DFT results

We ran r2SCAN on a (201̄)-oriented surface of Ca₃NiGe₃ [C2/m] (without spin polarization) and found that its work function is 2.4 eV.